Calculated properties

compound	symmetry	case	functional	remark	result
orthorhombic TbNiSO₇H₃	P2₁2₁2₁	-	r²SCAN+U	-	Ni-site Vzz 7.13 ×10²¹ V/m²; ηQ(Ni) 0.45; Ni NQCC (absolute value) 27.9 MHz; position of the highest-frequency peak in the nickel NQR spectrum 14.4 MHz; S-site Vzz 1.40 ×10²¹ V/m²; ηQ(S) 0.27
RbPuV2O8	C2/m	-	r²SCAN+U	-	magnetisation μ0M 0.16 T
Cr2FeNi3	P4/mmm	-	HSE06	-	DOS near EF (about ±0.2 eV) 0.531 states/eV per atom; spin polarization near the Fermi level -23.92 %; maximum local spin moment 3.162 μ_B
triclinic ZnRbBP₂O₈	P1̄	-	r²SCAN	-	stiffness coefficient c45 -2.0 GPa; stiffness coefficient c46 3.2 GPa; stiffness coefficient c56 -16.2 GPa
tetragonal Sn₃Rh₄La₂Ca	P4̄m2	-	r²SCAN	-	mean Ca Bader volume 12.8 Å3; mean La Bader volume 23.3 Å3; mean Rh Bader volume 24.0 Å3; mean Sn Bader volume 22.7 Å3
orthorhombic Zn₂Ir₃Ti	Cmmm	-	r²SCAN	-	stiffness coefficient c11 411 GPa; stiffness coefficient c12 128 GPa; stiffness coefficient c13 187 GPa; stiffness coefficient c22 411 GPa; stiffness coefficient c23 186 GPa; stiffness coefficient c33 349 GPa
hexagonal Al₆AuAg₃Sr₂	P6̄m2	-	PET-OMAD-S (machine-learned potential)	-	volume per atom 20 Å^3/atom
orthorhombic NiW₂B₂	Immm	-	r²SCAN	-	DOS at EF with SOC 0.21 per eV per atom; atomisation energy per atom including spin-orbit effects 6.87 eV atom⁻¹
monoclinic Bi₂Sr₂O₂Te₃	C2/m	-	r²SCAN+SOC	The undoped crystal's own electrons and holes change the coefficient by 10 μV/K or more up to 10¹⁹ per cm³ at 900 K, and the second set's often at heavier doping and lower temperature too. Those values hang on the gap, and on giving electrons and holes the same relaxation time. r2SCAN usually makes a gap too narrow. HSE06 gives these bands a gap of 0.84 eV	thermopower of the undoped material at 600 K assuming DOS-proportional scattering 545 uV/K; thermopower of the undoped material at 900 K assuming DOS-proportional scattering 373 uV/K
monoclinic GdVP₂O₈	C2	at a temperature of 300 K	r²SCAN+U	-	lattice component of thermal conductivity (κl) 3.3 W/mK; lattice thermal conductivity without isotope scattering 3.3 W/mK; lattice thermal conductivity at a grain size of 100 nm 2.5 W/mK; thermal diffusivity due to phonons 1.4 mm²/s; constant-volume heat capacity 2.28 MJ/(m³ K); heat-capacity-weighted phonon–phonon linewidth in per cent of frequency 2.2
trigonal In₂Ag₂SrBa	P3̄m1	-	r²SCAN	-	calculated energy gap 0.0 eV
hexagonal MoS₂(0001) on top of rhombohedral La₄Ti₃O₁₂(0001)	-	-	r²SCAN+rVV10 with HSE06 band edges	-	valence band discontinuity ΔEv (positive if higher in MoS₂) 0.681 eV; conduction band discontinuity ΔEc (positive if higher in MoS₂) -2.37 eV
monoclinic Pt₂SnSe₆	C2/m	+0.5% [010] uniaxial strain	LDA	-	electron band mass 0.37 m_e
orthorhombic ZrGeTe₄	Cmc2₁	-	r²SCAN+rVV10	-	Zr-site Vzz -3.61 ×10²¹ V/m²; ηQ(Zr) 0.13; Zr NQCC (absolute value) 15.4 MHz; position of the highest-frequency peak in the zirconium NQR spectrum 4.60 MHz; Ge-site Vzz -11.7 ×10²¹ V/m²; ηQ(Ge) 0.21
rhombohedral Zn₃Li₂Na₂S₅	R3m	-	r²SCAN	-	magnetic moment per atom 0.0 μB/atom
hexagonal Al₂CuInO₄	P6̄m2	ε = -2.25% along [112̄0], all other strain components zero	PBEsol	-	E(ε) − E(0) 5.847 meV atom⁻¹; axial stress under uniaxial loading (tensile positive) -7.494 GPa
Ag₂AuMg₃	-	(101)-oriented slab, approximately 9 Å thick, {310} in cubic notation	r²SCAN	-	DOS near EF (about ±0.2 eV) 0.344 states/eV per atom
orthorhombic Bi₂CdBaKCs	Pmc2₁	-	r²SCAN+rVV10	-	N(EF) 0.008 per eV per atom
trigonal PbGaIO₆	P312	biaxially strained by +1% in the (0001) plane	evGW0@r²SCAN	-	calculated energy gap 4.2 eV
C22H34MnN6O12	P-1	-	r²SCAN+rVV10 shifted to the HSE06 gap	-	calculated absorption onset energy minus bandgap 0.03 eV; threshold energy for direct absorption of 10 per micrometer 5.23 eV; coefficient of direct absorption for 589 nm light 0.00 per μm; ideal solar cell efficiency for a 0.5 μm thick absorber with direct absorption only 4.6 %
Rh2CuInB	P4/mmm	-	r²SCAN	-	partial DOS of Rh 4d states at EF per eV and Rh atom 0.29; partial DOS of Cu 3d states at EF per eV and Cu atom 0.089; partial DOS of In 5s states at EF per eV and In atom 0.022; partial DOS of In 5p states at EF per eV and In atom 0.20; partial DOS of B 2p states at EF per eV and B atom 0.18
BiRuF6	R-3	-	r²SCAN	-	Ru spin moment magnitude (with SOC) 0.63 μ_B
orthorhombic Cu₃AsS₄	Pmn2₁	-	HSE06	-	magnetic moment per atom 0.0 μB/atom
Sr2CeUO6	P21/c	-	r²SCAN+U shifted to the HSE06 gap	-	n(589 nm) nearly ⊥ ab 1.94; refractive index at 589 nm for light polarized along b 1.95; real part of the refractive index at 589 nm with the electric field 4° off the a axis 1.96